First-principles data

Formula  Symmetry  System  Method  Remark  Result  experiment
MgTa2C  R-3m  -  DFT (PBEsol)  -  frequency of the lowest Γ-point optical mode (negative values denote imaginary frequencies) 127.5 cm^-1; phonon contribution to the basal-plane electrical resistivity at 300 K 40.04 micro-ohm cm; phonon-limited resistivity along the c axis at 300 K 32.95 micro-ohm cm; electron-phonon coupling constant λ 0.340; conduction-electron mean free path at 300 K 8.594 nm  -
Sr3V2O8  R-3m  -  r2SCAN meta-GGA  has imaginary modes; without LO-TO splitting  ω_max(Γ) 900 cm^-1  -
HgIn4P4S  R3m  -  HSE06 + SOC  -  Seebeck coefficient along a at zero doping and T = 600 K -644 uV/K; Seebeck coefficient along a at zero doping and T = 900 K -421 uV/K; intrinsic Seebeck coefficient along the c axis at 600 K -957 uV/K; intrinsic Seebeck coefficient along the c axis at 900 K -620 uV/K  -
Ag4Ru4O13  F-43m  -  r2SCAN meta-GGA  -  theoretical E_gap 0.0 eV  -
Ir2InB2  Fddd  -  r2SCAN meta-GGA  -  density of electronic states at εF 0.18 per eV per atom  -
V3Sb(PO4)6  P1  -  r2SCAN meta-GGA  -  average atomic basin volume of vanadium from Bader analysis 6.5 Å^3; average atomic basin volume of antimony from Bader analysis 8.5 Å^3; average atomic basin volume of phosphorus from Bader analysis 2.8 Å^3; average atomic basin volume of oxygen from Bader analysis 15.6 Å^3  -
Ca8Mg2Rh  C2/m  -  r2SCAN meta-GGA  -  atomic volume 34 Å^3/atom  -
MgMnO(AsO4)  P212121  -  r2SCAN+U  -  O 2p orbital occupancy per atom 5.1; mean energy of the filled oxygen 2p states measured from the valence band edge -3.53 eV  -
CaMg14FeO16  Pmmm  -  r2SCAN+U  -  magnetization M 0.0 μ_B/atom  -
Cu10Te4S13  Cm  substitutional chlorine impurity at the sulfur site (Cl_S), site 4b at 0.37 0.37 0.52  r2SCAN with HSE06 band edges  further charges may be stable  E_ZPL (hole capture, initial charge -1) 0.98 eV; relaxation energy for hole capture in charge state -1 0.10 eV; average vibrational quantum for hole capture by a center of charge -1 22 meV; HR factor S, lower limit (h⁺ capture, charge state -1) 4.3; classical activation energy for non-radiative capture of a hole by the defect with charge -1 2.05 eV; emission maximum assuming radiative hole capture by a center of charge -1 0.88 eV  -
arsenene monolayer in contact with Ir(111)  -  -  r2SCAN+rVV10 with HSE06 band edges  the sheet didn't stay whole; this method failed a lab check: a barrier's change between two contacts, against spectra  Schottky barrier Φn 0.917 eV; Schottky barrier Φp 1.19 eV  -
SiP  Cm  -  r2SCAN meta-GGA  -  density ρ 2.24 g/cc; cohesive energy 4.15 eV per atom  SiP (Cmc21): density = 2.4 g/cm³ (powder)
SrLaNi2Sb2  P-3m1  -  r2SCAN meta-GGA  -  zz component of the Sb electric-field-gradient tensor in its principal axis system -5.69 ×10²¹ V/m²; EFG asymmetry (Sb) 0.00; absolute value of eQV_zz/h at the antimony nucleus 74.7 MHz; max. NQR freq. (Sb) 22.4 MHz  -
K2As2Se3S  P1  -  r2SCAN+rVV10  -  ΔE_hull 27 meV per atom; cohesive energy 3.10 eV per atom; density ρ 3.48 g/cc  -
Li4Cr2Sn3V3O16  P1  -  r2SCAN+U  -  average atomic basin volume of lithium from Bader analysis 3.0 Å^3; average atomic basin volume of chromium from Bader analysis 8.4 Å^3; average atomic basin volume of tin from Bader analysis 9.8 Å^3; average atomic basin volume of vanadium from Bader analysis 7.7 Å^3; average atomic basin volume of oxygen from Bader analysis 13.6 Å^3  -
RbCeSe2  R-3m  -  r2SCAN+rVV10  -  zz component of the Rb electric-field-gradient tensor in its principal axis system -4.07 ×10²¹ V/m²; EFG asymmetry (Rb) 0.00; absolute value of eQV_zz/h at the rubidium nucleus 13.2 MHz; max. NQR freq. (Rb) 6.58 MHz; zz component of the Se electric-field-gradient tensor in its principal axis system 0.47 ×10²¹ V/m²; EFG asymmetry (Se) 0.04  -